Calculated properties

r2SCAN run on Cr3C2 [Pnma], at 300 K (remark: metallic, and in good metals electrons carry most of the heat; the lattice part leaves out scattering by electrons, so may be too high) finished: phononic part of the thermal conductivity for heat flow along the crystallographic a axis = 12 W m-1 K-1, b-direction phonon thermal conductivity kph = 26 W m-1 K-1, c-axis lattice thermal conductivity = 11 W m-1 K-1; vs measured: thermal conductivity 0.188 W/(cm K)
r²SCAN+rVV10 with HSE06 band edges run on ordered MgSe0.75S0.25 [Pmn2_1, #31], H interstitial (H_{i}), defect formation energy minimized over growth conditions finished: formation energy E_f of the defect with charge +1 for a Fermi level at the top of the valence band = 0.12 eV, formation energy E_f of the defect with charge 0 for a Fermi level at the top of the valence band = 2.73 eV, formation energy E_f of the defect with charge -1 for a Fermi level at the top of the valence band = 4.26 eV
DD-RSH-CAM run on Na2MgSi5O12 [P2/c], O vacancy, site 4g at 0.32 0.02 0.62 finished: charge-state transition level (2+/0) referenced to the VBM = 5.63 eV, charge-state transition level (2+/0) under the CBM = 3.81 eV, charge-state transition level (0/-) referenced to the VBM = 7.93 eV, charge-state transition level (0/-) under the CBM = 1.51 eV, charge-state transition level (-/2-) referenced to the VBM = 8.49 eV, charge-state transition level (-/2-) under the CBM = 0.95 eV
LDA run on Ir4Nb5Pd [P4/mmm, #123] finished: N(E) within ~0.2 eV of EF = 0.826 states/eV per atom
r2SCAN run on As10Ba5Fe8Ru2 [I4/m, #87] finished: bulk modulus K = 65 GPa
r2SCAN run on Gd2AgSi3 [Imm2] finished: density of states at the Fermi level = 0.38 per eV per atom
r²SCAN+U run on cryolite-type sodium hexafluoronickelate(III) finished: formation energy = -2.6 eV per atom
BLYP run on CsRbCa2Sb2 [P4mm] finished: formation energy = -0.9 eV per atom